Calculated properties

Formula  Symmetry  Theory  Result
ζ-Ta4C3  R-3m  DFT (r2SCAN)  unit-cell volume (hexagonal axes) 257.9 Å³; number of atoms in the cell 21
Y6BiSb2O6  Fmmm  DFT (r2SCAN)  unit-cell volume (60 atoms) 1188 Å³; volume per atom 19.81 Å³